Simulation summary

Ni6FeW (P4/mmm) was studied in EAM (force field), where its cell volume equals 91.07 Å³ and its number of formula units Z equals 1.

wurtzite SiGe (P6_3mc) was studied in PET-OMat-S (machine-learned potential), where its cell volume equals 87.81 Å³ and its number of formula units Z equals 2.

chalcopyrite AlAgSe2 was studied in DFT (PBE), where its cell volume equals 404.2 Å³ and its number of formula units Z equals 4.

Within r2SCAN meta-GGA, RhOs2Pa3P3 (P3m1) is found to have a cell volume (9 atoms) of 163.9 Å³.

NaAgCl2 (P-3m1) was studied in PET-MAD-S 1.6 (machine-learned potential), where its cell volume (12 atoms) equals 261.1 Å³.

BiAlO4 (P3_121) was studied in MACE-MPA-0 (machine-learned potential), where its cell volume equals 291.1 Å³ and its number of formula units Z equals 3.

Within SevenNet-0 (machine-learned potential), Al2Ti (Cmcm) is found to have a cell volume (Z = 4) of 192.7 Å³.

MnCr2TiO8 (Cm) was studied in r2SCAN meta-GGA, where its cell volume (Z = 2) equals 265.7 Å³.

Within r2SCAN meta-GGA, TmY2N3 (P-3m1) is found to have a cell volume of 85.98 Å³ and a number of formula units Z of 1.

Within MACE-MPA-0 (machine-learned potential), Co3Rh5 (P4/mmm) is found to have a cell volume (Z = 1) of 105.7 Å³.

Within DFT (PBEsol), Sb2GaAs3 (I-4m2) is found to have a cell volume of 334.8 Å³ and a number of atoms in the cell of 12.

Nb3ZrC4 (I4/mmm) was studied in r²SCAN+D3(BJ)-ATM, where its cell volume equals 185.3 Å³ and its number of atoms in the cell equals 16.